* ZrScAs in P4/nmm, #129: r²SCAN convex hull distance ΔE_hull 63 meV per atom, cohesive energy 5.24 eV/atom, Fermi-level density of states 0.87 per eV per atom, bare Sommerfeld coefficient 6.18 mJ/(mol K²), theoretical density 5.78 g/cc
* Bi7In12Mg in R-3, #148: r²SCAN+rVV10 convex hull distance ΔE_hull 81 meV per atom, cohesive energy 2.54 eV/atom, Fermi-level density of states 0.42 per eV per atom, bare Sommerfeld coefficient 20.0 mJ/(mol K²), theoretical density 8.26 g/cc, E_form (SOC) 0.025 eV/atom
* Cu8Ca3 in Im-3m, #229: r²SCAN convex hull distance ΔE_hull 23 meV per atom, cohesive energy 3.49 eV/atom, Fermi-level density of states 0.34 per eV per atom, bare Sommerfeld coefficient 8.9 mJ/(mol K²), theoretical density 5.68 g/cc
* IrLa2SrBa in P4/mmm, #123: r²SCAN convex hull distance ΔE_hull 96 meV per atom, cohesive energy 4.08 eV/atom, Fermi-level density of states 0.81 per eV per atom, bare Sommerfeld coefficient 9.55 mJ/(mol K²), theoretical density 5.65 g/cc, E_form (SOC) -0.302 eV/atom